{"formula": "W2MoVTe8", "sg": "P3m1, #156", "xc": "HSE06", "net magnetization [μ_B/atom]": 0.08}
{"formula": "vanadium(II) oxide (VO)", "sg": "Pmmn, #59", "xc": "r2SCAN+U", "ΔHf [eV/atom]": -2.12, "experimental value": "VO (face-centred cubic, Fm-3m): formation enthalpy = -431.8 kJ/mol (298 K)"}
{"formula": "K2VAs2", "sg": "Ibam", "case": "at 600 K", "xc": "r2SCAN+rVV10", "median mean free path of heat-carrying phonons [nm]": 6.1, "median group velocity vg of the heat carriers [km/s]": 2.1, "median τ of heat-carrying phonons [ps]": 2.6}
{"formula": "a-Ta0.2857O0.7143", "case": "Pt_Ta, averaged over sites", "xc": "HSE06", "remark": "this method missed its lab check; a learned potential made the glass", "vertical charge transition level above the VBM, charge -2 to -3 [eV]": 4.08, "vertical charge transition level below the CBM, charge -2 to -3 [eV]": 0.80, "vertical charge transition level above the VBM, charge -3 to -2 [eV]": 1.72, "vertical charge transition level below the CBM, charge -3 to -2 [eV]": 3.16, "vertical charge transition level above the VBM, charge -4 to -3 [eV]": 2.36, "vertical charge transition level below the CBM, charge -4 to -3 [eV]": 2.53}
{"formula": "Nb4MoRu3", "sg": "Pmmm", "xc": "r2SCAN", "volume magnetization μ0M [T]": 0.021, "spin polarization at the Fermi level [%]": 10}
{"formula": "SrRuF6", "sg": "P-1, #2", "xc": "r2SCAN", "shear modulus [GPa]": 26, "tensile modulus [GPa]": 66}
{"formula": "AgCoF3", "sg": "P-1, #2", "xc": "r2SCAN+U shifted to the HSE06 gap", "direct optical absorption onset E_onset at 1 μm⁻¹ [eV]": 3.88, "calculated absorption threshold measured from the band-gap energy [eV]": 1.08, "direct optical absorption onset E_onset at 10 μm⁻¹ [eV]": 5.32, "direct-transition absorption coefficient α(589 nm) [per μm]": 0.00, "ideal solar cell efficiency for a 0.5 μm thick absorber with direct absorption only [%]": 0.7}
{"formula": "cubic cadmium peroxide", "sg": "Pa-3, #205", "xc": "r2SCAN", "mean Bader basin volume V_Bader of Cd [Å3]": 14.4, "mean Bader basin volume V_Bader of O [Å3]": 11.6}
{"formula": "TaTe4I", "sg": "P-1", "case": "O on I's site", "xc": "HSE06", "(1+/1−) thermodynamic transition level above the valence band edge [eV]": 0.22, "(1+/1−) thermodynamic transition level below the conduction band edge [eV]": 0.45}
{"formula": "La2Ag3GaAl4", "sg": "P-4m2, #115", "xc": "r2SCAN", "N(EF) [per eV per atom]": 0.40}
{"formula": "R-3m NiCl2 (0001) on top of R-3m RbErO2 (0001)", "xc": "r2SCAN+rVV10", "work of separation [J m⁻²]": 0.406, "shortest distance across the interface [Å]": 3.76, "interface dipole potential [eV]": 3.62}
{"formula": "vanadium trifluoride oxide (VOF3)", "sg": "P41, #76", "xc": "r2SCAN", "in-plane (ab) hole effective mass [m0]": 10, "hole effective mass along the c axis [m0]": 5.0}